First-principles data

HSE06 predicts that orthorhombic silver(II) fluoride (AgF2) [Pbca, no. 61] has a total spin moment of 0.00 μB/formula unit. r2SCAN predicts that rhombohedral Pt2V3Ta3 [R32, no. 155] has a net moment of 0.73 μB per formula unit. r2SCAN predicts that monoclinic Hf2VS2Se4 [C2, no. 5] (remark: another spin order may be lower) has a net magnetic moment of 1.05 μB per formula unit. r2SCAN predicts that hexagonal WHf6Sb2 [P-62m, no. 189] has a magnetic moment of 0.00 μB per formula unit. LDA gives Pd2CoNiO4 [P2/m] (remark: another spin order may be lower) a magnetic moment per formula unit of 0.51 μB. r2SCAN gives trigonal Ga2Au13 [P31m, no. 157] a magnetic moment of 0.00 μB/formula unit. PBE predicts that tetragonal OsTa3Zr2Si2 [P4/mmm, no. 123] has a net moment of 0.00 μB per formula unit. PBEsol gives tetragonal Al3PtNd [I4mm, no. 107] (remark: 4f moments left out) a total magnetic moment per formula unit of 0.00 μB. HSEsol predicts that trigonal Al4Be6Si8C11N4 [P3m1, no. 156] has a magnetic moment of 0.00 μB/formula unit. PBE gives WNi2Os3 [P21/m] a net moment per formula unit of 0.00 μB. PBEsol gives tetragonal BiRu2La5 [I4/mcm, no. 140] a net magnetic moment of 0.00 μB/formula unit. PBEsol predicts that rhombohedral GaCo2PtSc4 [R-3m, no. 166] (remark: another spin order may be lower) has a magnetic moment of 1.28 μB per formula unit. r2SCAN gives triclinic NiCa16Si7O32 [P1, no. 1] a total spin moment of 2.00 μB per formula unit. LDA predicts that monoclinic VHfWO6 [P2, no. 3] (remark: another spin order may be lower) has a magnetic moment of 0.66 μB per formula unit. r2SCAN gives monoclinic Sn3UPm [C2/m, no. 12] (remark: 4f moments left out; the magnetic order is undecided) a total spin moment per formula unit of 3.38 μB. r2SCAN gives tetragonal GaZnV2 [P4/mmm, no. 123] a net magnetic moment of 0.00 μB/formula unit.